Simulation summary

When YPtZn3 in P2_1/m is calculated with DFT-r2SCAN, the N(EF) with SOC is 0.37 per eV per atom and the atomization energy per atom with SOC is 3.36 eV/atom. When V6SnSb in Amm2 is calculated with DFT-r2SCAN, the N(EF) with SOC is 0.65 per eV per atom. When Mn5Sb in Cmmm is calculated with DFT-r2SCAN, the N(EF) with SOC is 0.66 per eV per atom. When Tl3Mn2HfTe6 in C2/m is calculated with r2SCAN+rVV10, the N(EF) with SOC is 0.30 per eV per atom. We ran r2SCAN+rVV10 on Ag2MgGaTe4 in I-4 and found that its N(EF) with SOC is 0.62 per eV per atom. We ran DFT-r2SCAN on ZrTi2Pt9 in P4/mmm and found that its N(EF) with SOC is 0.17 per eV per atom and its atomization energy per atom with SOC is 6.05 eV/atom. We ran DFT-r2SCAN on Ag4AuIn in Cmmm and found that its N(EF) with SOC is 0.28 per eV per atom. When ZrNb3Sn2C2 in P3m1 is calculated with DFT-r2SCAN, the N(EF) with SOC is 0.51 per eV per atom. When CaSbS2F in P4/nmm is calculated with r2SCAN+rVV10, the N(EF) with SOC is 0.001 per eV per atom. We ran r2SCAN+rVV10 on NaSn5Br12 in C2/m and found that its N(EF) with SOC is 0.45 per eV per atom. We ran DFT-r2SCAN on AuBi in Cmcm and found that its N(EF) with SOC is 0.44 per eV per atom. We ran DFT-r2SCAN on ordered Hf0.5Ti0.5Pd7 in P4/mmm and found that its N(EF) with SOC is 0.86 per eV per atom.